Simulation summary

Within r²SCAN+SOC, the La-Ce-Ir-Ga compound LaCeIr2Ga6 in Amm2 is found to have a computed band gap of 0.00 eV.
Within r²SCAN+rVV10, As1 Se3 Si1 in R-3 is found to have a computed band gap of 1.37 eV.
hafnium nickel silicide (HfNi2Si2) in I4/mmm (at p = 10 GPa) was studied in PBEsol+SOC, where its computed band gap equals 0.00 eV.
Within PBE0, SiC in P42/mnm (-2% uniaxial strain along [100]) is found to have a computed band gap of 3.71 eV. In experiments on unstrained SiC (4H, P63mc), the band gap is 3.27 eV.
Within HSE06, Cu2AsO4 in I41/amd is found to have a computed band gap of 0.00 eV.
Ba1 O6 Sr1 Ti1 Zr1 in P4mm was studied in AM05, where its computed band gap equals 1.88 eV.
ordered In0.25Ga1.75Se5 in Cm was studied in G0W0 with spin-orbit coupling, where its computed band gap equals 1.79 eV.
Within DD-RSH-CAM with spin-orbit coupling, defect chalcopyrite CdAl2Te4 in I-4 is found to have a computed band gap of 2.61 eV.
ordered Si0.75Ge0.25C in Amm2 (at p = 6 GPa) was studied in r2SCAN, where its computed band gap equals 2.31 eV.
Na6CoCl8 in R-3m was studied in HSE06, where its computed band gap equals 4.62 eV.
Within HSE06, Ag8 As8 Cd1 O32 Sr7 in Cm is found to have a computed band gap of 3.03 eV.
Within r2SCAN, nickel palladium telluride (NiPd7Te) in Amm2 is found to have a computed band gap of 0.00 eV.